UMoC2 in Pnma, #62 / DFT-r2SCAN / maximum local spin magnetic moment μ_spin within a sphere 0.95 μB / energy by which the best altermagnetic configuration is favored over the best non-altermagnetic one -3.3 meV per magnetic atom